DFT results

With PBEsol with the coupling to phonons, we obtain for Ti3NbN4 (space group I4/mmm) a Sommerfeld constant γ of 15.76 mJ/(mol K²).